First-principles data

Formula; Space group; Theory; E_form [eV atom⁻¹]
In4GaN5; I4/m; MACE-MPA-0 (machine-learned potential); 0.22
In7As4Sb3; R3; optPBE-vdW; -0.16
GaIn2As2Sb; I-4m2; PET-OMAD-S (machine-learned potential); -0.15
Ca2PdPt3; R-3m; DFT (r2SCAN); -0.95